First-principles data

DFT-PBEsol gives GaCa2Ge (space group Amm2, orthorhombic) a unit-cell volume of 197.7 Å³ and a number of atoms in the cell of 8. DFT-r2SCAN predicts that CrGe2 (space group Pnma, orthorhombic) has a volume of the unit cell of 186.1 Å³ and a number of formula units Z of 4. DFT-r2SCAN predicts that Pb3K (space group Pm-3m, cubic) has a volume of the unit cell of 127.4 Å³, a number of atoms in the cell of 4 and a volume per atom of 31.85 Å³. r2SCAN+rVV10 gives Al2Cu2SeS3 (space group Pm, monoclinic) a unit-cell volume of 151.3 Å³ and a number of formula units Z of 1. SevenNet-l3i5 (machine-learned potential) predicts that Ni4Pd3Co (space group P4/mmm, tetragonal) has a cell volume (8 atoms) of 101.4 Å³ and a volume per atom of 12.68 Å³. DFT-r2SCAN gives Cd3YbO4 (space group Cmmm, orthorhombic) a volume of the conventional unit cell of 215.7 Å³ and a number of formula units Z of 2. DFT-PBEsol gives WRbCs2Cl6 (space group Fm-3m, cubic) a unit cell volume (Z = 4) of 1267 Å³. PBE+D3 gives rhombohedral Sb2Se3 a conventional cell volume (hexagonal axes, 15 atoms) of 406.4 Å³. DFT-r2SCAN predicts that Sc2TiAgN (space group P4/mmm) has a unit-cell volume (Z = 1) of 81.00 Å³ and a volume per atom of 16.20 Å³. DFT-PBEsol gives Cs2YLuS4 (space group P-3m1) a volume of the unit cell (8 atoms) of 218.1 Å³ and a volume per atom of 27.26 Å³. DFT (LDA) gives Ga3InTe4 (space group P3m1, trigonal) a unit-cell volume of 239.3 Å³ and a number of formula units Z of 1. DFT-r2SCAN gives FeLi2H4 (space group I4/mmm, tetragonal) a unit cell volume (14 atoms) of 100.1 Å³ and a volume per atom of 7.150 Å³. DFT-r2SCAN gives Mg4B6O13 (space group I-43m, cubic) a cell volume V (Z = 2) of 417.7 Å³ and a volume per atom of 9.080 Å³. DFT (LDA) gives MoW2Nb2 (space group I4/mmm, tetragonal) a unit cell volume (Z = 2) of 160.0 Å³ and a volume per atom of 16.00 Å³. rev-vdW-DF2 gives PdSe2 (space group P6_3/mmc, hexagonal) a unit-cell volume of 123.6 Å³ and a number of formula units Z of 2. r2SCANh predicts that FeCr2O4 (space group Fd-3m) has a conventional cell volume (56 atoms) of 583.0 Å³. r2SCAN+rVV10 predicts that TlRbSe (space group Pnma, orthorhombic) has a unit-cell volume of 418.7 Å³, a number of atoms in the cell of 12 and a volume per atom of 34.89 Å³. r2SCAN+rVV10 gives In4Ca5Sb5 (space group P4nc, tetragonal) a volume of the unit cell of 813.4 Å³ and a number of atoms in the cell of 28. DFT-HSE06 gives TiZrGe2Si2 (space group F222) a unit-cell volume of 384.2 Å³ and a number of atoms in the cell of 24. DFT-PBE gives NbSiC2 (space group P6_3mc, hexagonal) a unit cell volume (8 atoms) of 99.32 Å³ and a volume per atom of 12.41 Å³. r2SCAN+rVV10 predicts that BiPrTl2S4 (space group P2/m, monoclinic) has a volume of the unit cell of 219.7 Å³ and a number of formula units Z of 1. DFT-PBEsol predicts that K2Ag2SeTe (space group P-6m2) has a unit-cell volume of 172.9 Å³ and a number of formula units Z of 1. DFT-PBE gives Li2NbTi (space group P4/mmm, tetragonal) a unit cell volume of 62.12 Å³ and a number of formula units Z of 1. DFT-r2SCAN predicts that Ni4Lu3YSb4 (space group P-43m, cubic) has a unit cell volume (Z = 1) of 244.3 Å³. MACE-MPA-0 (machine-learned potential) gives Sr2CdO3 (space group Immm) a unit cell volume (Z = 2) of 193.2 Å³ and a volume per atom of 16.10 Å³. DFT-PBEsol predicts that Sc4Co (space group P-1) has a unit cell volume of 100.2 Å³ and a number of formula units Z of 1. DFT-r2SCAN gives MgCa2Ba (space group P4/mmm, tetragonal) a cell volume of 170.4 Å³, a number of atoms in the cell of 4 and a volume per atom of 42.60 Å³. DFT-r2SCAN gives Pd2As (space group Fm-3m, cubic) a volume of the conventional unit cell of 202.7 Å³, a number of formula units Z of 4 and a volume per atom of 16.89 Å³. rev-vdW-DF2 predicts that VCrS2Se2 (space group P3m1, trigonal) has a unit cell volume (Z = 1) of 106.8 Å³. DFT-r2SCAN gives Al4Ag6Ca (space group P-6m2, hexagonal) a cell volume V of 204.5 Å³, a number of atoms in the cell of 11 and a volume per atom of 18.59 Å³. rMS-RPBEl gives AgCo4Ti3 (space group R-3m, rhombohedral) a unit cell volume (hexagonal axes, Z = 3) of 310.8 Å³. DFT-r2SCAN predicts that InAu3Rb3 (space group C2/m, monoclinic) has a unit cell volume (28 atoms) of 931.6 Å³.